PET-MAD-S 1.6 (machine-learned potential) run on Mg4IrCu3 (P4/mmm) finished: lowest optical-branch frequency at the BZ center (negative for an imaginary mode) = 19.78 cm-1
GGA-PBEsol run on rhombohedral BaCaSe2O6 (#148) finished: lowest optical-branch frequency at the BZ center (negative for an imaginary mode) = 72.88 cm-1, orientationally averaged electronic relative permittivity ε_r,∞ = 3.388, static refractive index n(0) averaged over directions = 1.841, signed birefringence (n_ε − n_ω) = -0.155
GGA-PBEsol run on orthorhombic Ti4ZnCoN2 (#38), -2.4% biaxial strain in the (010) plane finished: lowest optical-branch frequency at the BZ center (negative for an imaginary mode) = 31.53 cm-1
HISS run on C15 NbCr2 (#227), +1.5% biaxial strain in the (001) plane finished: lowest optical-branch frequency at the BZ center (negative for an imaginary mode) = 198.5 cm-1
r²SCAN run on tetragonal PtCu2Al (#119) finished: lowest optical-branch frequency at the BZ center (negative for an imaginary mode) = 110.7 cm-1
GGA-PBEsol run on tetragonal BaAuInGe2 (#119) finished: lowest optical-branch frequency at the BZ center (negative for an imaginary mode) = -36.31 cm-1
r²SCAN run on orthorhombic NiCoAl (#63) finished: lowest optical-branch frequency at the BZ center (negative for an imaginary mode) = 101.6 cm-1
r²SCAN run on Pd3O8 (R-3), on the lattice of Ni3O8 finished: lowest optical-branch frequency at the BZ center (negative for an imaginary mode) = 62.49 cm-1
r²SCAN run on monoclinic CsHF (#12), -1.5% uniaxial strain along [100] finished: lowest optical-branch frequency at the BZ center (negative for an imaginary mode) = 33.36 cm-1, orientationally averaged electronic relative permittivity ε_r,∞ = 2.073, static refractive index n(0) averaged over directions = 1.440
r²SCAN run on tetragonal GePtO4 (#109) finished: lowest optical-branch frequency at the BZ center (negative for an imaginary mode) = 71.22 cm-1
r2SCAN+D3(BJ) run on trigonal AlAsSnSe (#156) finished: lowest optical-branch frequency at the BZ center (negative for an imaginary mode) = 55.11 cm-1
HSE run on Sr2ScO4 (I4/mmm) finished: lowest optical-branch frequency at the BZ center (negative for an imaginary mode) = 68.89 cm-1
GGA-PBEsol run on hexagonal RbY2InS4 (#187), -1% biaxial strain in the (11-20) plane finished: lowest optical-branch frequency at the BZ center (negative for an imaginary mode) = 45.26 cm-1, orientationally averaged electronic relative permittivity ε_r,∞ = 6.638, static refractive index n(0) averaged over directions = 2.576
r2SCAN+D3(BJ) run on lime (CaO), -0.8% uniaxial strain along [110] finished: lowest optical-branch frequency at the BZ center (negative for an imaginary mode) = 288.4 cm-1, orientationally averaged electronic relative permittivity ε_r,∞ = 3.532, static refractive index n(0) averaged over directions = 1.879; vs experiment: unstrained CaO (Fm-3m): electronic permittivity 3.4 (square of refractive index); unstrained CaO (lime, cubic, Fm-3m): refractive index 1.837 (at 589 nm)
r2SCAN+D3(BJ) run on triclinic Au2P2Se3S (#1) finished: lowest optical-branch frequency at the BZ center (negative for an imaginary mode) = 54.67 cm-1
GGA-PBEsol run on orthorhombic In3SbTe2 (#71), at 0.5 GPa finished: lowest optical-branch frequency at the BZ center (negative for an imaginary mode) = 42.54 cm-1
r2SCAN+D3(BJ) run on orthorhombic C3H20N4O10 (#42), at 3 GPa finished: lowest optical-branch frequency at the BZ center (negative for an imaginary mode) = 67.90 cm-1
r²SCAN run on NaLuS2 (R-3m), -1.5% biaxial strain in the (0001) plane finished: lowest optical-branch frequency at the BZ center (negative for an imaginary mode) = 126.0 cm-1, orientationally averaged electronic relative permittivity ε_r,∞ = 4.892, static refractive index n(0) averaged over directions = 2.212, signed birefringence (n_ε − n_ω) = -0.280
CHGNet 0.3.0+D3(BJ) (machine-learned potential) run on monoclinic Y2Ge2O7 (#12) finished: lowest optical-branch frequency at the BZ center (negative for an imaginary mode) = 30.47 cm-1
GGA-PBEsol run on orthorhombic NbW2Mo9 (#71), -1.5% biaxial strain in the (010) plane finished: lowest optical-branch frequency at the BZ center (negative for an imaginary mode) = 137.9 cm-1
GGA-PBEsol run on SrPb2Bi (P4/mmm) finished: lowest optical-branch frequency at the BZ center (negative for an imaginary mode) = 39.01 cm-1
HSE run on ScZr2N3 (P-3m1) finished: lowest optical-branch frequency at the BZ center (negative for an imaginary mode) = 150.4 cm-1
HSE run on AlGa3Se4Te2 (Cm) finished: lowest optical-branch frequency at the BZ center (negative for an imaginary mode) = 42.30 cm-1
SevenNet-0 (machine-learned potential) run on BaPdO3 (P63mc) finished: lowest optical-branch frequency at the BZ center (negative for an imaginary mode) = 57.44 cm-1
MACE-MPA-0 (machine-learned potential) run on HfNbRuZn (I4/mmm), +1.12% shear strain between [001] and [110] (remark: doubtful: it relaxed to a cell whose proportions differ from the given one's by over 8%) finished: lowest optical-branch frequency at the BZ center (negative for an imaginary mode) = 69.39 cm-1
PET-MAD-S 1.6 (machine-learned potential) run on rhombohedral In3Ga4P4As3 (#160) finished: lowest optical-branch frequency at the BZ center (negative for an imaginary mode) = 30.33 cm-1
GGA-PBEsol run on orthorhombic Mg14Si5O24 (#55), -1% biaxial strain in the (001) plane finished: lowest optical-branch frequency at the BZ center (negative for an imaginary mode) = 114.5 cm-1
GGA-PBEsol run on rhombohedral CoMnO3 (#146), on the lattice of CoNbO3 finished: lowest optical-branch frequency at the BZ center (negative for an imaginary mode) = 114.4 cm-1
r²SCAN run on orthorhombic BaCaZnBi2 (#36), +1.5% biaxial strain in the (001) plane, other dimensions held finished: lowest optical-branch frequency at the BZ center (negative for an imaginary mode) = 41.68 cm-1
GGA-PBEsol run on orthorhombic Cu2PtAl3 (#65) finished: lowest optical-branch frequency at the BZ center (negative for an imaginary mode) = 69.54 cm-1
r²SCAN run on V5WFe4 (P4/mmm) (remark: doubtful) finished: lowest optical-branch frequency at the BZ center (negative for an imaginary mode) = 68.85 cm-1
GGA-PBEsol run on tetragonal Y2LuCrO (#123), at 15 GPa finished: lowest optical-branch frequency at the BZ center (negative for an imaginary mode) = 104.9 cm-1